Calculated properties

Crystal & Space group & Theory & Result \\
\hline
CdAlBiTe & Cm & r2SCAN & unit cell volume (8 atoms) 268.5 Å³ \\
AuAgSn$_8$ & C222 & PET-OMat-S (machine-learned potential) & cell volume 530.0 Å³; number of formula units Z 2 \\